DFT results

When WIr₂ [Pnma] is calculated with DFT-r2SCAN, the W-5d N(E_F) per eV per W atom is 0.22 and the Ir-5d N(E_F) per eV per Ir atom is 0.21.